Computed values

Compound & Space group & Theory & Remark & Result \\
\hline
ZnMnF6 & No. 148 & r²SCAN+U & - & cell volume (hexagonal axes) 280.6 Å³; number of atoms in the cell 24 \\
Cu2HgRuSe4 & No. 10 & r²SCAN+rVV10 & - & unit cell volume (Z = 9) 1405 Å³ \\
Rh2O3(II)-type gallium oxide & - & MACE-MPA-0 (machine-learned potential) & - & cell volume V (Z = 4) 194.3 Å³; volume per atom 9.714 Å³ \\
Fe2RuIn3 & P4/mmm & GGA-PBEsol & - & unit-cell volume 94.44 Å³; number of atoms in the cell 6 \\
zinc-blende ZnS & - & GGA-PBE & - & unit cell volume 161.0 Å³; number of formula units Z 4 \\
Sb & Pm-3m & GGA-PBE & - & volume of the conventional unit cell (1 atom) 30.10 Å³ \\
AgCo3Al4 & No. 123 & GGA-PBEsol & - & conventional cell volume 99.36 Å³; number of atoms in the cell 8 \\
In6N3P2As & No. 156 & MACE-MPA-0 (machine-learned potential) & - & unit cell volume 254.9 Å³; number of atoms in the cell 12 \\
BiInS2Te & Imm2 & PET-OMAD-S (machine-learned potential) & - & cell volume 658.3 Å³; number of atoms in the cell 20; volume per atom 32.91 Å³ \\
LiIrTe2 & No. 164 & MS2 & - & volume of the unit cell (4 atoms) 85.06 Å³; volume per atom 21.26 Å³ \\
Cs2PuO2Br4 & No. 12 & GGA-PBEsol & - & cell volume V (18 atoms) 573.4 Å³; volume per atom 31.86 Å³ \\
Ba2InOsO6 & No. 225 & r²SCAN & - & unit-cell volume (40 atoms) 558.8 Å³ \\
W2Be & No. 140 & r²SCAN & - & cell volume (12 atoms) 156.1 Å³ \\
PdAsS & C2/c & r²SCAN+rVV10 & - & volume of the unit cell (Z = 8) 471.6 Å³ \\
Ba3Er2P4S16 & No. 60 & B3LYP & - & unit cell volume (Z = 4) 2695 Å³ \\
Ca2PtInN & No. 123 & PET-OMat-S (machine-learned potential) & - & cell volume 104.6 Å³; number of formula units Z 1 \\
Mg2HfZrRh2Ga2 & No. 42 & r²SCAN & - & unit cell volume (64 atoms) 1110 Å³; volume per atom 17.35 Å³ \\
KO2Cl & Cmcm & r²SCAN+D4 & - & volume of the unit cell 280.0 Å³; number of atoms in the cell 16; volume per atom 17.50 Å³ \\
UPd2Ge2 & No. 139 & GGA-PBEsol & - & unit cell volume (Z = 2) 174.8 Å³ \\
MgIn2S4 & R-3m & r²SCAN+D3(BJ) & - & cell volume V (hexagonal axes) 495.2 Å³; number of atoms in the cell 21; volume per atom 23.58 Å³ \\
PtAlSn & No. 216 & optPBE-vdW & - & unit cell volume (12 atoms) 245.8 Å³ \\
CdInPS & No. 160 & r²SCAN & - & cell volume V (hexagonal axes, Z = 3) 307.2 Å³; volume per atom 25.60 Å³ \\
Cd3Sn2ZnO6 & No. 99 & LDA & - & unit cell volume 180.5 Å³; number of formula units Z 1; volume per atom 15.04 Å³ \\
BaSe2S & Cc & PET-MAD-S 1.6+D3(BJ) (machine-learned potential) & doubtful: it relaxed to a cell whose proportions differ from the given one's by over 8% & unit cell volume 521.1 Å³; number of atoms in the cell 16; volume per atom 32.57 Å³ \\